r2SCAN meta-GGA gives tetragonal Mg-Ti-Rh compound MgTiRh (P4/nmm) a temperature coefficient of resistivity at 300 K of 0.39 % per K, a specific electrical resistance at 77 K of 2.9 μΩ·cm, an electrical resistivity ρ at 300 K of a 8 nm wire oriented along the most favourable of the three axes of 35 μΩ·cm, a current-weighted electron mean free path at 300 K of 8.2 nm, a Drude scattering time τ at 300 K of 17 fs and an electron thermal conductivity ke at 300 K (WF law) of 28 W/mK.
r²SCAN+rVV10 shifted to the HSE06 gap gives triclinic C12H9ClN2O4 (P-1) a refractive index at 589 nm for light polarized at 27° to b of 1.56, a RI at 589 nm (33° from the c axis) of 2.02 and a refractive index at 589 nm for light polarized at 38° to a of 2.29.
HISS predicts that PtSi2 (Fm-3m) has a DOS within ~0.2 eV of EF of 0.167 states/eV per atom and an avg. Fermi velocity vF of 8.953 10⁵ m/s.
r²SCAN+rVV10 gives monoclinic Ta2O3(TeO3)2 (P2_1/c) a D_calc of 6.69 g cm⁻³, an energy above the convex hull of competing phases of 2 meV per atom and a cohesive energy of 5.85 eV/atom.